Calculated properties

## CsRb2BP2 in C2/c, no. 15
r2SCAN+rVV10 shifted to the HSE06 gap results
calculated onset energy in excess of the band gap Eg: 0.37 eV
optical absorption edge at 10 μm⁻¹ (direct transitions only): 2.87 eV
α_dir(589 nm): 0.00 per μm
photovoltaic efficiency limit of a 0.5 μm film from direct optical transitions: 6.3 %

## KMnInCl4 in P21/m, no. 11
r2SCAN+U+rVV10 results
effective hole mass along a direction tilted 8° from the c axis: 1.6 m₀
hole eff. mass (b direction): 3.3 m₀
mh* (8° from a*): 7.9 m₀

## scheelite-type ScVO4 in I41/a, Mg on Sc's site
DD-RSH-CAM results
(-/+) charge transition level above the VBM: 1.59 eV
(-/+) charge transition level below the CBM: 3.32 eV

## RbIn4Br5 in I4/m, no. 87
HSE results
calculated lowest direct bandgap: 2.26 eV
calculated band gap including spin-orbit coupling: 2.23 eV

## zinc-blende CdSe
full matrix elements in PBEsol, on HSE06's bands results
μh from full matrix elements: 64 cm²/(V s)

## WMnFeAl in F-43m, no. 216
MACE-MPA-0 (machine-learned potential) results
softest optical mode frequency at q = 0 (negative if unstable): 164.1 1/cm

## MnHf4N5 in I4/m
r²SCAN results
remark: metallic, and in good metals electrons carry most of the heat
B/G: 1.59
vl: 6.27 km s⁻¹
transverse elastic wave velocity vt: 3.67 km s⁻¹
average sound velocity: 4.07 km s⁻¹
Debye temperature (ΘD): 537 K
minimum lattice thermal conductivity κ_min: 1.5 W/(m K)

## CsPdO6Br in P312, no. 149, (11-20) in-plane biaxial strain of +2.25%
PET-OMat-S (machine-learned potential) results
energy relative to the unstrained structure: 4.985 meV atom⁻¹
direction-averaged in-plane stress σip (positive for tension): 2.011 GPa

## BaCaAsBr in R-3m, no. 166
PET-OMat-S (machine-learned potential) results
bulk modulus K: 15 GPa

## YAg2GeSe4 in Cm, no. 8
r²SCAN results
CIELAB lightness L*: 62
CIE a*: -3
b* coordinate in CIELAB colour space: -8
CIELAB chroma C*: 9

## non-crystalline Ta-Pb-Ge-O (cation ratio Ta:Pb:Ge = 58:31:11)
r2SCAN with HSE06's shift results
remark: a learned potential made the glass
calculated band gap energy by the Tauc method: 4.266 eV
index of refraction (n) for 633 nm light: 2.103

## C4H6ClLiO6 in P-1, no. 2, positive charge carriers (holes)
HSE06 + spin-orbit coupling results
remark: The holes are so heavy that they may hop rather than move in bands, which the calculation assumes
thermopower S with 1e+18 carriers/cm³ at 600 K: 847 uV/K
thermopower S with 1e+19 carriers/cm³ at 600 K: 649 uV/K
thermopower S with 1e+20 carriers/cm³ at 600 K: 450 uV/K
thermopower S with 1e+21 carriers/cm³ at 600 K: 250 uV/K